triclinic ZnTlAlSe3Te in P1, #1
functional: r2SCAN0
computed E_gap: 2.08 eV

tetragonal intermetallic Cu5AuGa2 in I4/mmm, #139
functional: r2SCAN meta-GGA
bulk modulus K: 148 GPa

monoclinic PdGeSeS2 in C2/m, #12
functional: r2SCAN+rVV10 shifted to the HSE06 gap
n_∞: 2.81
optical dielectric constant: 7.90
refractive index at a wavelength of 589 nm: 3.20
long-wavelength birefringence: 0.453
double refraction for 589 nm light: 0.582
direct optical absorption onset E_onset at 1 μm⁻¹: 2.36 eV

trigonal MgSb2I2 in P-3m1, #164, temperature: 600, bands: hse06, carriers: holes, doping: 19
functional: AMSET without the carriers' screening of phonons (r2SCAN's bands fitted to HSE06's, with spin-orbit coupling)
μ_h (AMSET, 600 K): 19 cm² V⁻¹ s⁻¹
hole mobility μ_h at 600 K along the second-highest-mobility axis (AMSET): 20 cm² V⁻¹ s⁻¹
Fröhlich scattering fraction for holes in the impurity-free crystal at 600 K: 78 %
inverse hole lifetime due to polar phonons in the impurity-free crystal at 600 K: 113.2 per ps
AMSET-calculated mobility at 600 K for a hole concentration of 10¹⁹ cm⁻³: 14 cm² V⁻¹ s⁻¹
σ (p = 10¹⁹ cm⁻³, 600 K, AMSET): 22 S/cm

orthorhombic intermetallic VCo3Zn2 in Cmmm, #65
functional: r2SCAN meta-GGA
C44: 121 GPa
C55: 122 GPa
C66: 49.3 GPa

tetragonal intermetallic FeRh4CuIn2 in P4/mmm, #123, neutral Vac_Rh defect, Rh-rich
functional: r2SCAN meta-GGA
defect formation energy: 0.88 eV

(010) monoclinic niobium chromium telluride NbCrTe5 surface in P21/m, #11, 9.3 Å film
functional: DFT (PBEsol)
mean nearest-neighbour distance: 2.676 Å
vertical distance between the film's topmost and bottommost nuclei: 8.091 Å
minimum distance between any two atoms: 2.554 Å

orthorhombic tantalum palladium telluride Ta2Pd3Te5 in Pnma, #62
functional: r2SCAN+rVV10
crystallographic density D_x: 8.88 g/cm³
decomposition energy ΔE_d (compound minus competing phases): -13 meV/atom
cohesion energy: 4.70 eV per atom
DOS at E_F: 0.13 per eV per atom

orthorhombic intermetallic MoRh2Ir in Ama2, #40
functional: r2SCAN meta-GGA
intensity reflection coefficient at 450 nm: 69 %
intensity reflection coefficient at 550 nm: 66 %
intensity reflection coefficient at 633 nm: 65 %
intensity reflection coefficient at 650 nm: 65 %

trigonal intermetallic Zn3Ga4Al2 in P3m1, #156
functional: r2SCAN meta-GGA
computed E_gap: 0.00 eV

orthorhombic intermetallic PtAu2Ga6 in Immm, #71
functional: r2SCAN meta-GGA
bulk modulus K: 90 GPa

orthorhombic strontium nickel silicide SrNi5Si2 in Immm, #71
functional: r2SCAN meta-GGA
ε_2 at 0.5 eV excluding the intraband (Drude) term: 68
ε_2 at 0.75 eV excluding the intraband (Drude) term: 51
ε_2 at 1 eV excluding the intraband (Drude) term: 40
ε_2 at 1.25 eV excluding the intraband (Drude) term: 30
ε_2 at 1.5 eV excluding the intraband (Drude) term: 25
ε_2 at 2 eV excluding the intraband (Drude) term: 16

orthorhombic barium hafnium fluoride Ba3HfF10 in Cmcm, #63, Ba_i defect
functional: r2SCAN with HSE06 band edges
remark: further charges may be stable
luminescence band width at 300 K for capture of a hole by the defect with charge +1: 0.63 eV

orthorhombic intermetallic PdSn3 in Pmmn, #59, -1% biaxial strain in the (001) plane
functional: r2SCAN meta-GGA
longest center-to-vertex distance in the Pd coordination polyhedron: 2.800 Å
relative change in the (001) interplanar spacing: 1.092 %

dravite tourmaline NaMg3Al6Si6O18(BO3)3(OH)4
functional: r2SCAN meta-GGA
average O vibrational frequency ω_av: 537 1/cm

hexagonal magnesium oxide MgO in P63/m, #176
functional: HSE06+BSE
E_b (lowest direct exciton): 0.849 eV
refractive index at λ = 589 nm from the Bethe–Salpeter equation: 1.734
expt.: MgO (Fm-3m): refractive index = 1.74 (at 589 nm); MgO (rocksalt, Fm-3m): exciton binding energy = 140 meV, or 0.14 eV